Calculated properties

compound & space group & functional & result \\
\hline
CdZnBe$_{3}$S$_{5}$ & P1, No. 1 & r2SCAN+rVV10 & volume of the unit cell 170.6 Å³; number of formula units Z 1 \\
CaZnCdWO$_{6}$ & R3, No. 146 & r2SCAN & volume of the conventional unit cell (hexagonal axes) 378.8 Å³; number of atoms in the cell 30 \\